DFT results

compound & space group & case & method & theoretical energy gap [eV] \\
\hline
ReMgSr$_2$O$_6$ & C2/m & - & hybrid DFT (HSE06) & 0.94 \\
Sn$_2$CaBr$_6$ & R$\bar{3}$m & on the lattice of CaPb2Br6 & rVV10 & 1.89 \\